First-principles data

r2SCAN+D3(BJ) run on BiSb3Se6 (Cm), sheet, 2 layers finished: cleavage energy Ecl = 0.32 J m-2
r2SCAN+U run on Fr3CrF5 (P4/mbm) (remark: the magnetic order is undecided) finished: maximum atomic magnetic moment μ_max = 3.09 Bohr magnetons, magnetic polarization J = 0.22 T, energy of the lowest non-ferromagnetic order relative to the ferromagnetic state = 0.0 meV per magnetic atom
PET-OMat, anharmonic (SCPH), at 300 K, on a structure that the potential relaxed and DFT didn't run on Y4O4TeSe (P4/mmm), temperature: 300 finished: SCPH atomic volume at 300 K using a machine learning interatomic potential = 19.00 Å3/atom
r2SCAN+D4 run on HgBr (I4/mmm) finished: magnetization M = 0.00 Bohr magnetons per atom